DFT results

[DFT (PBEsol)] PdCu5Zn6 (Cmmm): unit cell volume (24 atoms) = 302.0 Å³
[r2SCAN+U] FeF3 (ferric fluoride) (P6/mmm): cell volume = 186.6 Å³, number of atoms in the cell = 12
[MACE-MPA-0 (machine-learned potential)] Ga2NP (P3m1): unit cell volume = 64.40 Å³, number of atoms in the cell = 4
[PET-OMAD-S+D3(BJ) (machine-learned potential)] AuInGeS4 (I-4): cell volume V (Z = 2) = 311.2 Å³, volume per atom = 22.23 Å³